{"formula": "hexagonal Y₃Rh₉Sn₃Si₂", "sg": "P-62m, #189", "xc": "r2SCAN", "E_hull [meV/atom]": 0.0, "atomization energy per atom [eV atom⁻¹]": 5.66, "density of states at the Fermi energy [per eV per atom]": 0.18, "γ_bare [mJ/(mol K²)]": 7.3, "density [g/cm³]": 9.28, "ΔEf with SOC [eV atom⁻¹]": -0.925}
{"formula": "monoclinic SrCe₅P₆", "sg": "C2/m, #12", "xc": "r2SCAN+rVV10", "E_hull [meV/atom]": 0.0, "atomization energy per atom [eV atom⁻¹]": 5.40, "density of states at the Fermi energy [per eV per atom]": 1.49, "γ_bare [mJ/(mol K²)]": 42.1, "density [g/cm³]": 5.18}